With GAM, we obtain for Zn2Cd2S2SeTe (space group Aem2) a unit cell volume of 873.8 Å³ and a number of formula units Z of 4.
With MACE-MPA-0 (machine-learned potential), we obtain for cubic CoNiZnGe (space group F4̄3m) a volume of the conventional unit cell (Z = 4) of 193.9 Å³.
Calculations on monoclinic Ga₂AlB₂N₅ (space group Cm) with MS-PBEl yield a volume of the unit cell of 177.8 Å³ and a number of atoms in the cell of 20.
With PET-OMat-S (machine-learned potential), we obtain for CaYSe2 (space group P4/mmm) a unit cell volume (4 atoms) of 99.53 Å³.